Calculated properties

r2SCAN run on Mg2CdZnSe4 (P-42m) finished: min. optical phonon freq. at Γ (imag. as negative) = 55.32 cm-1, relative permittivity ε_r (electronic contribution, averaged over directions) = 5.217, orientationally averaged refractive index in the long-wavelength limit = 2.284, optical anisotropy Δn (n_e − n_o) = -0.029